First-principles data

Within r²SCAN, AgGa$_{2}$Al in #156 is found to have a permittivity at 633 nm (ε1) of -41 and a permittivity at 633 nm (ε2) of 22.